Computed values

formula	space group	method	formation energy [eV atom⁻¹]	measured
Mo5 Ta2	R-3m, rhombohedral	r²SCAN	-0.15	-
Al5 Mn1 Ru4	P4/mmm, tetragonal	r²SCAN	-0.66	-
niobium(V) fluoride (NbF5)	C2/m, monoclinic	r2SCAN-L	-3.20	formation enthalpy = -1813.8 kJ/mol (298 K)
NaPb4S5	Immm	r2SCAN+rVV10	-0.73	-
Al1 La1 Y1 Zn1	F-43m, cubic	r²SCAN	-0.38	-
C2 Cu1 Zr4	Cmcm, orthorhombic	r²SCAN	-0.65	-
Mg2 Mo1 Se3	P4/nmm, tetragonal	r2SCAN+rVV10	-1.03	-
Nb2 O9 P2	Cmce, orthorhombic	r²SCAN	-2.57	-
N2 O1 Ti1 Zn2	Cmc21, orthorhombic	r²SCAN	-1.24	-
GeSb12O20	I23	r²SCAN	-1.38	-
Ba4CaTi5O15	P4/mmm	r²SCAN	-3.39	-
lanthanum gallium oxide (LaGaO3)	P4/mbm, tetragonal	r²SCAN	-2.94	-
Cu1 Pu1 S5 Sr2	Cmc21, orthorhombic	r²SCAN	-1.73	-
Al1 Ga1 Se1 Te3 Zn1	P1, triclinic	r2SCAN+rVV10	-0.58	-
SrZnTeO5	C2/c	GGA-PBEsol	-1.78	-
C1 Hf1 N3 Ta3	Pm-3m, cubic	PET-OMAD-S (machine-learned potential)	-1.21	-